DFT results

Cs3As5O9 (P31m), electrons by r²SCAN with spin–orbit coupling -> Seebeck coefficient at 300 K (doping 1e+18 per cm³) -446 μV/K, Seebeck coefficient at 300 K (doping 1e+19 per cm³) -252 μV/K, Seebeck coefficient at 300 K (doping 1e+20 per cm³) -93 μV/K, Seebeck coefficient at 300 K (doping 1e+21 per cm³) -34 μV/K
CaZnSi3O8 (P-1), holes by r²SCAN with spin–orbit coupling (remark: The holes are so heavy that they may hop rather than move in bands, which the calculation assumes) -> Seebeck coefficient at 300 K (doping 1e+18 per cm³) 724 μV/K, Seebeck coefficient at 300 K (doping 1e+19 per cm³) 526 μV/K, Seebeck coefficient at 300 K (doping 1e+20 per cm³) 328 μV/K, Seebeck coefficient at 300 K (doping 1e+21 per cm³) 134 μV/K
AlVO4 (aluminium vanadate) (Cmcm), n-type conduction by HSE06 with spin–orbit coupling -> Seebeck coefficient at 300 K (doping 1e+18 per cm³) -753 μV/K, Seebeck coefficient at 300 K (doping 1e+19 per cm³) -555 μV/K, Seebeck coefficient at 300 K (doping 1e+20 per cm³) -363 μV/K, Seebeck coefficient at 300 K (doping 1e+21 per cm³) -202 μV/K
GaF3 (gallium trifluoride) (Cmcm), p-type conduction by r²SCAN with spin–orbit coupling (remark: The holes are so heavy that they may hop rather than move in bands, which the calculation assumes) -> Seebeck coefficient at 300 K (doping 1e+18 per cm³) 766 μV/K, Seebeck coefficient at 300 K (doping 1e+19 per cm³) 568 μV/K, Seebeck coefficient at 300 K (doping 1e+20 per cm³) 370 μV/K, Seebeck coefficient at 300 K (doping 1e+21 per cm³) 177 μV/K
In1 Mg1 S4 Y1 (Imma), n-type conduction by r²SCAN with spin–orbit coupling -> Seebeck coefficient at 300 K (doping 1e+18 per cm³) -301 μV/K, Seebeck coefficient at 300 K (doping 1e+19 per cm³) -127 μV/K, Seebeck coefficient at 300 K (doping 1e+20 per cm³) -35 μV/K
BaSrTi2O6 (BST50) (I4mm), n-type conduction by r²SCAN with spin–orbit coupling -> Seebeck coefficient at 300 K (doping 1e+18 per cm³) -524 μV/K, Seebeck coefficient at 300 K (doping 1e+19 per cm³) -328 μV/K, Seebeck coefficient at 300 K (doping 1e+20 per cm³) -152 μV/K, Seebeck coefficient at 300 K (doping 1e+21 per cm³) -36 μV/K
Ba1 La2 O5 Pd1 (P4/mbm), n-type conduction by r²SCAN with spin–orbit coupling (remark: The electrons are so heavy that they may hop rather than move in bands, which the calculation assumes) -> Seebeck coefficient at 300 K (doping 1e+18 per cm³) -821 μV/K, Seebeck coefficient at 300 K (doping 1e+19 per cm³) -622 μV/K, Seebeck coefficient at 300 K (doping 1e+20 per cm³) -424 μV/K, Seebeck coefficient at 300 K (doping 1e+21 per cm³) -224 μV/K
CsCl-type TiBe, p-type conduction by r²SCAN with spin–orbit coupling (remark: The undoped crystal's own electrons and holes change the coefficient by 10 μV/K or more up to 10²¹ per cm³ at 300 K, up to 10²¹ at 600 K and up to 10²¹ at 900 K, and the second set's often at heavier doping and lower temperature too. Those values hang on the overlap, and on giving electrons and holes the same relaxation time. HSE06 gives these bands no gap) -> Seebeck coefficient at 300 K (doping 1e+18 per cm³) 24 μV/K, Seebeck coefficient at 300 K (doping 1e+19 per cm³) 24 μV/K, Seebeck coefficient at 300 K (doping 1e+20 per cm³) 24 μV/K, Seebeck coefficient at 300 K (doping 1e+21 per cm³) 21 μV/K